Computed values

Within r²SCAN, Pt₅Mn (Cmmm, No. 65) is found to have a unit cell volume of 181.2 Å³, a number of atoms in the cell of 12 and a volume per atom of 15.10 Å³. Within r²SCAN, Ga₄Sb₃N (P4̄3m, No. 215) is found to have a conventional cell volume of 188.0 Å³ and a number of formula units Z of 1. Al₂AgBa (R3̄m, No. 166) was studied in GGA-PBEsol, where its cell volume V (hexagonal axes) equals 311.3 Å³ and its number of formula units Z equals 3. Sn₂VHfO₈ (Immm, No. 71) was studied in PBEsol+U, where its volume of the conventional unit cell (24 atoms) equals 280.9 Å³.